DFT results

| Formula | Space group | Method | Remark | Result |
|---|---|---|---|---|
| HfAu4Ga | Cmmm | r²SCAN | - | hull distance 40 meV atom⁻¹; cohesive energy of the solid 4.19 eV atom⁻¹; D(EF) 0.22 per eV per atom; bare Sommerfeld coefficient 3.12 mJ/(mol K²); crystallographic density Dx 16.25 g/cm3; formation energy with SOC -0.392 eV atom⁻¹ |
| Te62Sb33Ge5 glass | - | r2SCAN+rVV10 | a learned potential made the glass | vibrational entropy at 300 K 6.05 k_B per atom; zero-point energy (ZPE) 17.1 meV atom⁻¹ |